DFT results

* Cd5Pb2Se7 in R3m: PET-MAD-S 1.6 (machine-learned potential) unit cell volume (hexagonal axes, Z = 3) 1324 Å³
* FeSn in P4/mmm: DFT-r2SCAN volume of the unit cell (Z = 1) 33.10 Å³
* BaY2Si2O7F2 in P-1: DFT-r2SCAN unit cell volume (28 atoms) 374.1 Å³
* KSrNbPO6 in F-43m: MACE-MPA-0 (machine-learned potential) volume of the unit cell (Z = 4) 456.5 Å³
* La2FeSiO6 in P4/mmm: DFT-PBEsol volume of the unit cell (Z = 1) 108.7 Å³, volume per atom 10.87 Å³
* YIn3N4 in R-3m: DFT-r2SCAN unit cell volume (hexagonal axes) 317.8 Å³, number of atoms in the cell 24, volume per atom 13.24 Å³
* BaSn2S4 in C2: DFT-r2SCAN unit cell volume (Z = 2) 402.2 Å³
* CaPd5 in P6/mmm: DFT-r2SCAN unit cell volume (Z = 1) 107.4 Å³
* Pt2CuGa in Pmmm: r²SCAN+SOC volume of the unit cell (Z = 1) 55.69 Å³
* Ba5Zn4Ga in P4/mmm: DFT-PBEsol conventional cell volume (Z = 1) 317.7 Å³
* K4CdP2 in R-3m: DFT-HSE06 unit cell volume (hexagonal axes, Z = 3) 766.1 Å³
* TiPt2S3Se3 in Cm: rev-vdW-DF2 unit cell volume 369.0 Å³, number of formula units Z 2
* MnCo2CuInSi in P4mm: DFT-r2SCAN unit-cell volume (72 atoms) 976.3 Å³, volume per atom 13.56 Å³
* Sc4S3 in Cmmm: PET-MAD-S 1.6 (machine-learned potential) unit cell volume (Z = 2) 268.6 Å³, volume per atom 19.19 Å³
* cubic TiO2 in Fm-3m: DFT-PBEsol cell volume 109.6 Å³, number of formula units Z 4
* Ge3Si in P-4m2: DFT-r2SCAN volume of the unit cell 88.56 Å³, number of formula units Z 1
* SrAg4Sn in F-43m: PET-OMat-S (machine-learned potential) unit-cell volume (Z = 4) 534.2 Å³
* Cs3W2Si2N8 in Pmm2: DFT-r2SCAN unit cell volume (Z = 1) 281.4 Å³
* NbCoSi2 in P4/mmm: DFT-PBEsol unit-cell volume (Z = 1) 51.62 Å³
* AcAsOSe2 in P21/m: DFT-r2SCAN volume of the unit cell (Z = 2) 251.0 Å³
* PtCu4 in R-3m: WC unit cell volume (hexagonal axes) 185.1 Å³, number of atoms in the cell 15
* PbSi5Ge6 in P3m1: PET-MAD-S 1.6 (machine-learned potential) conventional cell volume (12 atoms) 275.2 Å³
* Ag7In5 in Imm2: DFT-PBEsol volume of the unit cell 457.5 Å³, number of formula units Z 2
* YInCu in I4mm: PET-OMAD-S (machine-learned potential) unit cell volume (6 atoms) 122.5 Å³
* orthorhombic GeSe: r²SCAN+rVV10 cell volume V 189.2 Å³, number of formula units Z 4
* Ti3IrSi4 in Pm: DFT-PBEsol unit cell volume (8 atoms) 113.0 Å³
* Sc2SnSi3O11 in P1: r²SCAN+D3(BJ) conventional cell volume 242.6 Å³, number of formula units Z 1, volume per atom 14.27 Å³
* InSbS4 in P2/m: rev-vdW-DF2 unit cell volume (6 atoms) 137.4 Å³
* Bi2NiHfO6 in Pc: HSE06+D3 volume of the unit cell (20 atoms) 260.4 Å³
* CoO in P42/mnm: r²SCAN+U volume of the unit cell 100.2 Å³, number of formula units Z 4
* GaSe in P63/mmc: DFT (LDA) conventional cell volume (4 atoms) 94.80 Å³
* SnSiGe2 in R3m: GFN1-xTB (tight binding) volume of the unit cell (hexagonal axes) 304.2 Å³, number of formula units Z 3